Simulation summary

With HSE06 hybrid DFT, we obtain for titanium niobium oxide in Cm a theoretical least direct gap of 2.79 eV and a theoretical band gap with spin-orbit coupling of 2.79 eV.
With r2SCAN meta-GGA, we obtain for Zr2NiZn3 in P6_3/mmc a plasma frequency of 3.62 eV, a rms Fermi velocity of 3.20 ×10⁵ m/s, a resistivity times mean free path of 13.7 ×10⁻¹⁶ Ω m², a lowest plasma frequency of 2.95 eV, a highest plasma frequency of 3.92 eV and a resistivity times mean free path along best axis of 11.9 ×10⁻¹⁶ Ω m².
Calculations on SrAu2SnS4 in I222 with HSE06+SOC yield a undoped conductivity over relaxation time (a, 900 K) of 0.00032 ×10¹⁸ per Ω m s, a undoped conductivity over relaxation time (b, 900 K) of 0.00035 ×10¹⁸ per Ω m s and a undoped conductivity over relaxation time (c, 900 K) of 0.00038 ×10¹⁸ per Ω m s.
Calculations on Ba5Ru2O9Br2 in P6_3/mmc with r2SCAN meta-GGA yield a mean phonon frequency (Ba) of 99 cm-1, a mean phonon frequency (Ru) of 259 cm-1, a mean phonon frequency (O) of 377 cm-1 and a mean phonon frequency (Br) of 76 cm-1.
With r²SCAN+rVV10 shifted to the HSE06 gap, we obtain for LiGe3SbTe5 in R3m a theoretical onset above band gap of 0.05 eV, an onset of direct absorption at 10 per μm of 1.27 eV, a direct absorption at 589 nm of 110 per μm and an efficiency of an ideal solar cell 0.5 μm thick by direct absorption of 29.9 %.
With MACE-MPA-0 (machine-learned potential), we obtain for K2Mg2Si2O7 in P-31m a lowest optical phonon at the zone centre (negative if imaginary) of 138.7 cm⁻¹.
With GGA-PBEsol, we obtain for Zn2GeO4 in Imma a lowest optical phonon at the zone centre (negative if imaginary) of 89.34 cm⁻¹.
With r2SCAN meta-GGA, we obtain for Pd4Au5Bi in C2/m a states at Fermi level with spin-orbit coupling of 0.34 per eV per atom.
With isotropic Eliashberg theory in r²SCAN, we obtain for TbAl2Ge2 in P-3m1 a superconducting temperature by isotropic Eliashberg theory of 0.0 K.
With rMS-RPBEl, we obtain for a W substitutional on Ta (W_Ta) (site 2 of 2) in K2BaTa3O9 in P-3m1 (1 in 6) (remark: doubtful: it includes the strain energy of another functional's geometry) a substitution energy of 2.94 eV.
Calculations on Ti6PdSn in P3 with GGA-PBEsol yield an energy of formation of -0.39 eV/atom.
With r²SCAN+rVV10, we obtain for CsPbI2F in P4/mmm a distance to the next valence band of 1.41 eV.
Calculations on the Hg vacancy (V_Hg) in HgCd2Te3 in Cmc2_1 with HSE06 hybrid DFT (remark: further charges may be stable) yield a transition level above valence band (+2/0) of 0.18 eV, a transition level below conduction band (+2/0) of 0.88 eV, a transition level above valence band (0/-2) of 0.35 eV and a transition level below conduction band (0/-2) of 0.71 eV.
Calculations on KTlAg2I4 in I222 with r²SCAN+rVV10 yield an energy above hull of 68 meV/atom, a cohesive energy of 2.61 eV/atom, a density of 5.42 g/cm³ and a formation energy with spin-orbit coupling of -0.647 eV/atom.
Calculations on AlV2F9 in P-3m1 with r²SCAN+U yield a bulk over shear modulus of 2.07, a longitudinal sound speed of 8.03 km/s, a transverse sound speed of 4.35 km/s, a mean sound speed of 4.86 km/s, a Debye temperature of 607 K and a minimum lattice thermal conductivity of 1.6 W/(m K).
With r2SCAN meta-GGA, we obtain for Mg4Pd2Ag3 in P-3m1 a reflectance (450 nm) of 43 %, a reflectance (550 nm) of 80 %, a reflectance (633 nm) of 90 % and a reflectance (650 nm) of 91 %.
With PET-OMAD-S (machine-learned potential), we obtain for ordered MgS0.5Se0.5 in I-42d a volume of 24.3 Å³/atom.
Calculations on the AlSb0.375As0.625/AlSb0.6875As0.3125 heterojunction, (110) orientation, at the in-plane lattice constant of AlAs0.4375Sb0.5625 with HSE06+SOC yield an electron barrier from the first layer into the second of 0.039 eV, a hole barrier from the first layer into the second of -0.207 eV, a theoretical first layer's gap of 1.534 eV and a theoretical second layer's gap of 1.366 eV.
With r²SCAN+SOC, we obtain for electrons in the conduction band of gamma-Zr(H2PO4)(PO4)·2H2O (remark: The electrons are so heavy that they may hop rather than move in bands, which the calculation assumes) a highest power factor over relaxation time (300 K) of 7.1 ×10¹⁰ W/(m K² s), a highest power factor over relaxation time (600 K) of 13 ×10¹⁰ W/(m K² s) and a highest power factor over relaxation time (900 K) of 15 ×10¹⁰ W/(m K² s).
With r2SCAN meta-GGA, we obtain for FeNiPt2 in Pmmm a log moment slope with log volume of 0.49 and a hydrostatic bulk modulus of 223 GPa.
With r²SCAN+rVV10, we obtain for C12H10Cl2HgN2O4 in P-1 an electron mass (at 15° from b) of 3.5 m_e and an electron mass (at 17° from the normal to the bc plane) of 4.5 m_e.
Calculations on Y2ZrAg in P4/mmm with r2SCAN meta-GGA yield a permittivity at 633 nm (ε1) of -6.5 and a permittivity at 633 nm (ε2) of 19.
Calculations on SbNS in P2_1/c with r²SCAN+rVV10 yield a hole mass (along c) of 0.46 m_e, a hole mass (along b) of 0.56 m_e and a hole mass (normal to the bc plane) of 14 m_e.
Calculations on LiNi2P3O10 in P2_1/m (at 600 K) with r²SCAN+U yield a cubic forces at classical thermal displacements percent of harmonic of 18, a four phonon percent of heat carrying phonons scattering of 18 and a tunnelling percent of conductivity of 25.
Calculations on barium cobalt vanadate in I4_1/acd with r²SCAN+U yield a gap slope with pressure of -20.7 meV/GPa, a theoretical gap slope with log volume of 2.01 eV, a theoretical least direct gap slope with log volume of 2.01 eV, a log moment slope with log volume of 0.07 and a hydrostatic bulk modulus of 97.2 GPa.
Calculations on Mn2Pd5Pt2 in P-1 with r2SCAN meta-GGA yield a nearest neighbours (Mn–Pd) of 2.68 Å, a nearest neighbours (Mn–Pt) of 2.70 Å and a nearest neighbours (Pd–Pt) of 2.72 Å.
Calculations on orthorhombic CsPbBr3(010) covered by PrBr3(10-11) with r²SCAN+rVV10 yield a work of separation of 0.313 J/m², a shortest distance across of 2.94 Å and an interface dipole of 0.381 eV.
With HSEsol, we obtain for Ni4Pd3Al in Fmmm (remark: doubtful) a density of states within about 0.4 eV of the Fermi level of 0.359 states/eV per atom.
With r²SCAN with hybrid band edges, we obtain for a-La0.7B0.3O1.5 on Si (remark: a learned potential made the glass; this method failed its lab check) an electron barrier of 2.411 eV and a hole barrier of 2.474 eV.
Calculations on PtGaO4 in I41md with r2SCAN meta-GGA yield a nearest neighbours (Ga–O) of 1.94 Å and a nearest neighbours (Pt–O) of 1.95 Å.
Calculations on a (110)-oriented surface of BaGeAs2 in I-42d (15.8 Å film) with N12-SX yield a surface electron affinity of 2.68 eV.
With r2SCAN meta-GGA, we obtain for CaPtAl9 in P63/mmc a states at Fermi level with spin-orbit coupling of 0.29 per eV per atom and a cohesive energy with spin-orbit coupling of 3.95 eV/atom.